When Pb 4f core electrons in PZT 25/75 (space group No. 107) (reference: lead, in space group 225) is calculated with r2SCAN, the binding energy from the valence band top is 136.67 eV, the binding energy shift is -0.23 eV, the initial state part of the shift is -1.77 eV and the screening part of the shift is 1.54 eV.

We ran r2SCAN on Zr 3d core electrons in ordered Hf0.25Zr0.75O2 (space group No. 121) (reference: zirconium, in space group 194) and found that its binding energy from the valence band top is 179.49 eV, its binding energy shift is 0.69 eV, its initial state part of the shift is -1.38 eV and its screening part of the shift is 2.06 eV.